Calculated properties

We ran r²SCAN on Sr2Pt4CuSn3 in P-4m2 and found that its magnitude of CQ(Cu) is 4.22 MHz and its highest-frequency Cu NQR line is 2.11 MHz. When a-Si0.53Al0.47OxNy (N/(N+O) = 0.25) is calculated with r2SCAN+rVV10 (remark: a learned potential made the glass; this method failed its lab check; its conductivities tend to be low), the κAF at 300 K is 1.17 W/m-K and the heat diffusivity at 300 K is 0.558 mm²/s.